{"formula": "LaFe3O6", "sg": "Iba2", "xc": "HSE06 hybrid DFT", "computed Eg^dir [eV]": 3.21}
{"formula": "CuPN2", "sg": "I-42d", "xc": "HSE06 hybrid DFT", "computed Eg^dir [eV]": 3.66}
{"formula": "Ca3LaAsSe3", "sg": "I-43m", "xc": "HSE06 hybrid DFT", "computed Eg^dir [eV]": 1.79, "computed band gap with SOC [eV]": 1.68}
{"formula": "Na3Sr3Bi2P", "sg": "P-62m", "xc": "HSE06 hybrid DFT", "computed Eg^dir [eV]": 1.14, "computed band gap with SOC [eV]": 0.82, "computed min. direct gap (incl. SOC) [eV]": 0.82}
{"formula": "Ca2Ge3O8", "sg": "C2/m", "xc": "HSE06 hybrid DFT", "computed Eg^dir [eV]": 5.45}
{"formula": "BaCu2O4", "sg": "Cmmm", "xc": "HSE06 hybrid DFT", "computed Eg^dir [eV]": 3.10, "ρ [g/cm³]": 4.95, "energy relative to the most stable decomposition products [meV atom⁻¹]": -16}
{"formula": "C14H28MnN6O4S2", "sg": "P-1", "xc": "HSE06 hybrid DFT", "computed Eg^dir [eV]": 4.85}
{"formula": "CuMgZnInTe4", "sg": "I-4", "xc": "HSE06 hybrid DFT", "computed Eg^dir [eV]": 1.49, "computed band gap with SOC [eV]": 1.24}
{"formula": "BiScSe3", "sg": "P21/m", "xc": "GW (G0W0@r2SCAN)", "computed Eg^dir [eV]": 2.12, "QP renormalization factor Z_VBM": 0.76, "quasiparticle weight at the conduction band minimum": 0.77, "computed band gap with SOC [eV]": 1.22, "computed min. direct gap (incl. SOC) [eV]": 1.72}
{"formula": "chalcopyrite BeCN2", "xc": "HSE06 hybrid DFT", "computed Eg^dir [eV]": 5.18}
{"formula": "Bi2CuAlS5", "sg": "Pnma", "xc": "r2SCAN+rVV10", "computed Eg^dir [eV]": 0.80}
{"formula": "C4H14N2O6P2Zn2", "sg": "P21/c", "xc": "HSE06 hybrid DFT", "computed Eg^dir [eV]": 7.07, "computed band gap with SOC [eV]": 7.07}
{"formula": "SrBiScHfO6", "sg": "Pc", "xc": "r2SCAN meta-GGA", "computed Eg^dir [eV]": 3.80}
{"formula": "Cs2NpTa3O12", "sg": "R-3m", "xc": "HSE06 hybrid DFT", "computed Eg^dir [eV]": 2.45, "computed band gap with SOC [eV]": 2.16, "computed min. direct gap (incl. SOC) [eV]": 2.22}
{"formula": "beta-BaP2O6", "xc": "HSE06 hybrid DFT", "computed Eg^dir [eV]": 7.39, "computed band gap with SOC [eV]": 7.39}
{"formula": "KSbO3", "sg": "Pn-3", "xc": "HSE06 hybrid DFT", "computed Eg^dir [eV]": 3.88, "computed band gap with SOC [eV]": 3.88, "computed min. direct gap (incl. SOC) [eV]": 3.88}